First-principles data

ytterbium arsenide [Fm-3m] | BEEF-vdW | volume of the conventional unit cell (8 atoms): 203.0 Å³
Au<sub>2</sub>InGaO<sub>4</sub> [C2/m] | DFT (r2SCAN) | conventional cell volume: 213.5 Å³ | number of atoms in the cell: 16 | volume per atom: 13.34 Å³
V<sub>2</sub>CH [R-3m] | DFT (r2SCAN) | volume of the conventional unit cell (hexagonal axes, 12 atoms): 101.0 Å³
C<sub>20</sub>H<sub>8</sub>I<sub>2</sub>Mn<sub>2</sub>O<sub>8</sub>S<sub>2</sub> [P-1] | r2SCAN+rVV10 | unit cell volume (42 atoms): 567.6 Å³ | volume per atom: 13.51 Å³
Pb<sub>4</sub>SnS<sub>3</sub>Se<sub>2</sub> [I4mm] | DFT-PBEsol | unit cell volume: 526.2 Å³ | number of atoms in the cell: 20 | volume per atom: 26.31 Å³
AgVO2(IO3)2 [Pccn] | r2SCANh | unit cell volume (192 atoms): 2688 Å³
CsKBr2 [P4/mmm] | PBE+D3 | volume of the conventional unit cell: 151.6 Å³ | number of formula units Z: 1
Ni2SnTe2 [P63/mmc] | DFT (r2SCAN) | unit cell volume (Z = 2): 211.7 Å³
PtNiAl<sub>3</sub> [P3m1] | DFT (r2SCAN) | cell volume: 73.83 Å³ | number of formula units Z: 1
TaNbAsP<sub>3</sub> [P1] | DFT-PBEsol | unit cell volume: 96.82 Å³ | number of formula units Z: 1 | volume per atom: 16.14 Å³
W5B4 [P-4m2] | DFT (r2SCAN) | unit-cell volume: 98.73 Å³ | number of atoms in the cell: 9
RuPtRhAl3 [Amm2] | BLYP | volume of the unit cell (Z = 2): 183.4 Å³